{"formula": "ULiRbTe3", "sg": "Cmcm", "xc": "r2SCAN+rVV10", "V/N [Å3/atom]": 34.1}
{"formula": "SnSeTe", "sg": "C2/m", "xc": "PET-OMat-S (machine-learned potential)", "remark": "doubtful: it relaxed to a cell whose proportions differ from the given one's by over 8%", "V/N [Å3/atom]": 32.0}
{"formula": "PdRuHf2", "sg": "Fm-3m", "xc": "MS2", "V/N [Å3/atom]": 17.2}
{"formula": "Mg2SiGeO6", "sg": "C2/m", "xc": "PBEsol", "V/N [Å3/atom]": 8.7}